Simulation summary

## Sr2BiSbO6 (P21/c, no. 14)
r2SCAN results
static dielectric constant ε_0: 25.7

## orthorhombic BaVS3 (Cmc21, no. 36)
a test of r2SCAN+rVV10's magnetic order (no splitting calculated) results
mean altermagnetic spin-splitting energy calculated with the HSE06 hybrid functional: 0.000 eV

## SrTe (strontium telluride) (P63/mmc, no. 194)
an independent-particle absorption spectrum (r2SCAN, shifted to HSE06's gap) results
birefringence at 589 nm: 0.026
n at 589 nm: 2.45
calculated offset of the absorption edge above E_g: 0.60 eV
experiment: SrTe (Fm-3m): refractive index = 2.408 (at 589 nm)

## ordered Cs0.5Na0.5H (Cmce, no. 64)
HSE06 results
calculated direct band gap: 3.87 eV

## CsTl4Br5 (C2/m)
HSE06 results
calculated E_g: 3.15 eV

## Li3CrSb2 (lithium chromium antimonide) (I-42d, no. 122)
PBE results
ρ: 3.95 g/cc
E_compound − E_competing phases: 155 meV atom⁻¹
cohesion energy: 2.67 eV/atom
density of states at the Fermi energy: 0.34 per eV per atom

## Li4ThGeN4 (P21/m, no. 11)
r2SCAN results
ρ: 5.37 g/cc
E_compound − E_competing phases: 52 meV atom⁻¹
cohesion energy: 4.37 eV/atom

## InB7N8 (Cmm2), at 8 GPa
rev-vdW-DF2 results
calculated lowest direct bandgap: 2.657 eV

## K2BaSnTe4 (potassium barium tin telluride) (I-42m, no. 121)
r2SCAN+rVV10 results
pressure derivative of the average refractive index (dn/dP): 65.83 10⁻³ per GPa
maximum acousto-optic figure of merit M_2 for longitudinal waves: 175.3 10⁻¹⁵ s³/kg
maximum Brillouin figure of merit n⁷p²/(ρv): 1755.2 10⁻⁹ m² s/kg

## ordered ZnSe0.25S0.75 (P-43m, no. 215)
PBEsol results
static dielectric constant ε_0: 9.3

## hexagonal close-packed Re, (10-10) biaxial strain, ε = -1.5%
PBEsol results
room-temperature resistivity: 13.0 micro-ohm cm
experiment: unstrained Re (P63/mmc): resistivity = 18.7 μΩ cm (293 K)

## Li2PtGa (F-43m)
r2SCAN results
ρ: 8.51 g/cc
E_compound − E_competing phases: -46 meV atom⁻¹
cohesion energy: 3.61 eV/atom
density of states at the Fermi energy: 0.33 per eV per atom